Calculated properties

Formula  Space group  Case  Theory  Remark  Result
α-PbO2-type tin dioxide  -  N(O) center, in the growth that favours it most  r2SCAN with HSE06 band edges  -  formation energy with Fermi level at valence band top (charge +3) -0.85 eV; formation energy with Fermi level at valence band top (charge 0) 2.69 eV; formation energy with Fermi level at valence band top (charge -1) 5.63 eV
Ca₂(Se₂O₅)(SeO₃)  P1̄  La(Ca) center, site 2i at 0.26 0.54 0.65, in the growth that favours it most  r2SCAN with HSE06 band edges  -  formation energy with Fermi level at valence band top (charge +1) -1.77 eV; formation energy with Fermi level at valence band top (charge 0) 1.53 eV; formation energy with Fermi level at valence band top (charge -1) 4.50 eV
ZnInGeAs3  Cm  Al on Zn's site, in the growth that favours it most  r2SCAN+rVV10 with HSE06 band edges  further charges may be stable  formation energy with Fermi level at valence band top (charge +1) -0.13 eV; formation energy with Fermi level at valence band top (charge 0) 0.17 eV
SrMg₂As₂  P3̄m1  V(Sr) center, in the growth that favours it most  r2SCAN+rVV10 with HSE06 band edges  -  formation energy with Fermi level at valence band top (charge +2) 3.27 eV; formation energy with Fermi level at valence band top (charge 0) 2.94 eV; formation energy with Fermi level at valence band top (charge -1) 2.99 eV; formation energy with Fermi level at valence band top (charge -2) 3.19 eV
GaAlSb2  R3m  Ga vacancy, in the growth that favours it most  r2SCAN+rVV10 with HSE06 band edges  -  formation energy with Fermi level at valence band top (charge 0) 2.55 eV; formation energy with Fermi level at valence band top (charge -1) 2.58 eV; formation energy with Fermi level at valence band top (charge -2) 3.06 eV; formation energy with Fermi level at valence band top (charge -3) 3.78 eV
YBiO₃  R3c  Cl(O) center, in the growth that favours it most  r2SCAN with HSE06 band edges  further charges may be stable  formation energy with Fermi level at valence band top (charge +1) 0.14 eV
Ca₃Ti₂O₇  Cmc2₁  Al(Ti) center, in the growth that favours it most  r2SCAN with HSE06 band edges  -  formation energy with Fermi level at valence band top (charge +3) 0.64 eV; formation energy with Fermi level at valence band top (charge -1) 2.06 eV
SrV₂O₆ (strontium metavanadate)  C2/m  La(Sr) center, in the growth that favours it most  r2SCAN with HSE06 band edges  The perfect crystal gains by a distortion that a defect or a carrier set off in another calculation, so it is probably unstable at 0 K, and these numbers are for the undistorted form  formation energy with Fermi level at valence band top (charge +1) -2.13 eV; formation energy with Fermi level at valence band top (charge 0) 0.83 eV
Y₄Al₂O₉ (YAM)  P2₁/c  Si(Al) center, site 4e at 0.46 0.17 0.12, in the growth that favours it most  r2SCAN with HSE06 band edges  further charges may be stable  formation energy with Fermi level at valence band top (charge +1) -4.44 eV
Ho₂Si₄CN₆  P2₁/c  V(N) center, site 4e at 0.26 0.53 0.78, in the growth that favours it most  r2SCAN with HSE06 band edges  further charges may be stable  formation energy with Fermi level at valence band top (charge +3) -3.00 eV; formation energy with Fermi level at valence band top (charge +2) -1.81 eV; formation energy with Fermi level at valence band top (charge +1) -0.86 eV; formation energy with Fermi level at valence band top (charge 0) 2.66 eV; formation energy with Fermi level at valence band top (charge -1) 6.20 eV
MgSn₂O₃  Pnma  Co(Mg) center, in the growth that favours it most  r2SCAN with HSE06 band edges  -  formation energy with Fermi level at valence band top (charge +1) 0.99 eV; formation energy with Fermi level at valence band top (charge 0) 0.57 eV; formation energy with Fermi level at valence band top (charge -1) 2.06 eV; formation energy with Fermi level at valence band top (charge -2) 3.89 eV; formation energy with Fermi level at valence band top (charge -3) 6.18 eV
WO₃ (tungsten trioxide)  P2₁/c  Coᵢ center, in the growth that favours it most  r2SCAN with HSE06 band edges  further charges may be stable  formation energy with Fermi level at valence band top (charge +4) -7.17 eV; formation energy with Fermi level at valence band top (charge +3) -6.05 eV; formation energy with Fermi level at valence band top (charge +2) -4.75 eV; formation energy with Fermi level at valence band top (charge +1) -1.94 eV; formation energy with Fermi level at valence band top (charge 0) 0.64 eV; formation energy with Fermi level at valence band top (charge -1) 3.54 eV
InSbS₃  Pnma  S(In) center, in the growth that favours it most  r2SCAN+rVV10 with HSE06 band edges  -  formation energy with Fermi level at valence band top (charge +1) 0.12 eV; formation energy with Fermi level at valence band top (charge 0) 1.52 eV; formation energy with Fermi level at valence band top (charge -1) 2.94 eV
SrZn₂(AsO₄)₂  P2₁/c  Zn(Sr) center, in the growth that favours it most  r2SCAN with HSE06 band edges  -  formation energy with Fermi level at valence band top (charge 0) 1.45 eV; formation energy with Fermi level at valence band top (charge -1) 6.82 eV
ordered MgBr₀.₅Cl₁.₅  R3̄m  Pm(Mg) center, site 3a at 0 0 0, in the growth that favours it most  r2SCAN+rVV10 with HSE06 band edges  -  formation energy with Fermi level at valence band top (charge +1) -3.34 eV; formation energy with Fermi level at valence band top (charge 0) 1.66 eV; formation energy with Fermi level at valence band top (charge -1) 7.86 eV; formation energy with Fermi level at valence band top (charge -2) 14.53 eV
LiTiF₅  C2/c  V(Li) center, in the growth that favours it most  r2SCAN with HSE06 band edges  further charges may be stable  formation energy with Fermi level at valence band top (charge +1) 0.67 eV; formation energy with Fermi level at valence band top (charge 0) 2.24 eV; formation energy with Fermi level at valence band top (charge -1) 3.67 eV
Ca₄AsPO  I4mm  Li(Ca) center, site 4b at 0 0.5 0.17, in the growth that favours it most  r2SCAN with HSE06 band edges  -  formation energy with Fermi level at valence band top (charge 0) 1.21 eV; formation energy with Fermi level at valence band top (charge -1) 1.22 eV
Lu2Sn2O7  Fd-3m  interstitial Sn, in the growth that favours it most  r2SCAN with HSE06 band edges  further charges may be stable  formation energy with Fermi level at valence band top (charge +4) -4.82 eV; formation energy with Fermi level at valence band top (charge 0) 8.02 eV
BaGeOF4  Pbcm  O vacancy, in the growth that favours it most  r2SCAN with HSE06 band edges  further charges may be stable  formation energy with Fermi level at valence band top (charge +2) -3.80 eV; formation energy with Fermi level at valence band top (charge +1) -0.63 eV; formation energy with Fermi level at valence band top (charge 0) 1.69 eV; formation energy with Fermi level at valence band top (charge -1) 6.50 eV; formation energy with Fermi level at valence band top (charge -2) 10.98 eV
Y₃BiO₇  P1̄  V(Bi) center, site 1b at 0 0 0.5, in equilibrium with the phases into which the crystal would decompose  r2SCAN with HSE06 band edges  -  formation energy with Fermi level at valence band top (charge +3) 2.28 eV; formation energy with Fermi level at valence band top (charge +2) 3.05 eV; formation energy with Fermi level at valence band top (charge 0) 6.08 eV; formation energy with Fermi level at valence band top (charge -1) 7.45 eV; formation energy with Fermi level at valence band top (charge -2) 9.11 eV; formation energy with Fermi level at valence band top (charge -3) 11.31 eV
Cd₂GeSiAs₄  I4̄  V(Ge) center, in the growth that favours it most  r2SCAN+rVV10 with HSE06 band edges  further charges may be stable  formation energy with Fermi level at valence band top (charge +2) 1.62 eV; formation energy with Fermi level at valence band top (charge +1) 1.82 eV; formation energy with Fermi level at valence band top (charge 0) 1.88 eV; formation energy with Fermi level at valence band top (charge -1) 2.93 eV; formation energy with Fermi level at valence band top (charge -2) 3.84 eV; formation energy with Fermi level at valence band top (charge -3) 4.64 eV
C14H14N12O6Zn  P-1  F on O's site, site 2i at 0.31 0.17 0.0, in equilibrium with the phases into which the crystal would decompose  r2SCAN+rVV10 with HSE06 band edges  further charges may be stable  formation energy with Fermi level at valence band top (charge +1) -1.25 eV
Cu₂HgSnSeS₃  Cm  Co(Sn) center, in the growth that favours it most  r2SCAN with HSE06 band edges  -  formation energy with Fermi level at valence band top (charge +1) 0.68 eV; formation energy with Fermi level at valence band top (charge -1) 1.42 eV; formation energy with Fermi level at valence band top (charge -2) 2.16 eV
NbVO₅  Pnma  Vac(O) center, site 4a at 0 0 0, in the growth that favours it most  r2SCAN with HSE06 band edges  further charges may be stable; The perfect crystal gains by a distortion that a defect or a carrier set off in another calculation, so it is probably unstable at 0 K, and these numbers are for the undistorted form  formation energy with Fermi level at valence band top (charge +2) -4.59 eV